r2SCAN meta-GGA gives Mg3ZnO4 in P4/mmm a Vzz(Zn) of -0.101 ×10²¹ V/m², a Zn quadrupolar asymmetry parameter ηQ of 0.00, a magnitude of the Zn quadrupole coupling constant of 0.298 MHz and a highest Zn NQR frequency of 0.089 MHz.
r2SCAN+rVV10 predicts that Pb2HgO2IBr in #8 has a Vzz(I) of -9.31 ×10²¹ V/m², an I quadrupolar asymmetry parameter ηQ of 0.93, a magnitude of the I quadrupole coupling constant of 155 MHz, a highest I NQR frequency of 41.4 MHz, a Vzz(Br) of 4.18 ×10²¹ V/m² and a Br quadrupolar asymmetry parameter ηQ of 0.20.
r2SCAN meta-GGA predicts that BaAl2Ge2O8 in C2/c has a Vzz(Ba) of -7.30 ×10²¹ V/m², a Ba quadrupolar asymmetry parameter ηQ of 0.68, a magnitude of the Ba quadrupole coupling constant of 41.7 MHz and a highest Ba NQR frequency of 22.4 MHz.
r2SCAN meta-GGA gives CaLaCo2 in Amm2 a Vzz(Ca) of 0.97 ×10²¹ V/m², a Ca quadrupolar asymmetry parameter ηQ of 0.72, a magnitude of the Ca quadrupole coupling constant of 0.953 MHz, a highest Ca NQR frequency of 0.193 MHz, a Vzz(La) of -7.89 ×10²¹ V/m² and a La quadrupolar asymmetry parameter ηQ of 0.69.
r2SCAN meta-GGA predicts that YHfZn17 in R3m has a Vzz(Y) of 0.58 ×10²¹ V/m², an Y quadrupolar asymmetry parameter ηQ of 0.00, a Vzz(Hf) of 0.24 ×10²¹ V/m², a Hf quadrupolar asymmetry parameter ηQ of 0.00, a magnitude of the Hf quadrupole coupling constant of 19.4 MHz and a highest Hf NQR frequency of 4.16 MHz.
r2SCAN+rVV10 predicts that Pd5InSe2 in #139 has a Vzz(In) of 0.37 ×10²¹ V/m², an In quadrupolar asymmetry parameter ηQ of 0.00, a magnitude of the In quadrupole coupling constant of 6.92 MHz, a highest In NQR frequency of 1.15 MHz, a Vzz(Se) of -9.36 ×10²¹ V/m² and a Se quadrupolar asymmetry parameter ηQ of 0.00.
r2SCAN meta-GGA predicts that La4Pd2Cu5 in #10 has a Vzz(Pd) of 11.9 ×10²¹ V/m², a Pd quadrupolar asymmetry parameter ηQ of 0.70, a magnitude of the Pd quadrupole coupling constant of 191 MHz and a highest Pd NQR frequency of 53.0 MHz.
r2SCAN meta-GGA predicts that ZrRh2Pt8 in #12 has a Vzz(Zr) of -1.06 ×10²¹ V/m², a Zr quadrupolar asymmetry parameter ηQ of 0.17, a magnitude of the Zr quadrupole coupling constant of 4.51 MHz, a highest Zr NQR frequency of 1.35 MHz and a Vzz(Rh) of 1.19 ×10²¹ V/m².
r2SCAN meta-GGA gives MnSn2S4 in Cmmm a Vzz(Mn) of 0.61 ×10²¹ V/m², a Mn quadrupolar asymmetry parameter ηQ of 0.92, a magnitude of the Mn quadrupole coupling constant of 4.87 MHz, a highest Mn NQR frequency of 1.30 MHz, a Vzz(Sn) of -7.57 ×10²¹ V/m² and a Sn quadrupolar asymmetry parameter ηQ of 0.08.
r2SCAN+rVV10 predicts that C14H12N2NiO4 in #14 has a Vzz(N) of 8.51 ×10²¹ V/m², a N quadrupolar asymmetry parameter ηQ of 0.45, a magnitude of the N quadrupole coupling constant of 4.21 MHz, a highest N NQR frequency of 3.62 MHz, a Vzz(Ni) of -19.3 ×10²¹ V/m² and a Ni quadrupolar asymmetry parameter ηQ of 0.34.
r2SCAN+U predicts that MgNb4VO12 in P1 has a Vzz(Mg) of -1.20 ×10²¹ V/m², a Mg quadrupolar asymmetry parameter ηQ of 0.61, a magnitude of the Mg quadrupole coupling constant of 5.75 MHz, a highest Mg NQR frequency of 1.62 MHz, a Vzz(V) of -2.70 ×10²¹ V/m² and a V quadrupolar asymmetry parameter ηQ of 0.53.
r2SCAN meta-GGA gives MoCr2Pt8 in #12 a Vzz(Mo) of 1.06 ×10²¹ V/m², a magnitude of the Mo quadrupole coupling constant of 0.565 MHz, a highest Mo NQR frequency of 0.164 MHz and a Vzz(Cr) of -1.30 ×10²¹ V/m².
r2SCAN meta-GGA gives ScTi2Sb in #63 a Vzz(Sc) of -1.63 ×10²¹ V/m², a Sc quadrupolar asymmetry parameter ηQ of 0.01, a magnitude of the Sc quadrupole coupling constant of 8.66 MHz, a highest Sc NQR frequency of 1.86 MHz, a Vzz(Sb) of 3.80 ×10²¹ V/m² and a Sb quadrupolar asymmetry parameter ηQ of 0.03.
r2SCAN+U gives plutonium trioxide in #221 a Vzz(O) of 7.47 ×10²¹ V/m², an O quadrupolar asymmetry parameter ηQ of 0.42, a magnitude of the O quadrupole coupling constant of 4.63 MHz and a highest O NQR frequency of 1.34 MHz.
r2SCAN meta-GGA gives Y2FePdC in #123 a Vzz(Y) of -17.3 ×10²¹ V/m², an Y quadrupolar asymmetry parameter ηQ of 0.07, a Vzz(Fe) of -13.9 ×10²¹ V/m², a Fe quadrupolar asymmetry parameter ηQ of 0.00, a Vzz(Pd) of 4.27 ×10²¹ V/m² and a Pd quadrupolar asymmetry parameter ηQ of 0.00.
r2SCAN meta-GGA predicts that Tb2FeSi2 in #12 has a Vzz(Fe) of -3.06 ×10²¹ V/m² and a Fe quadrupolar asymmetry parameter ηQ of 0.76.